First-principles data

MgBr2 on BiITe | HSE06 with r2SCAN's spin-orbit shift | calculated upper sheet's gap 5.90 eV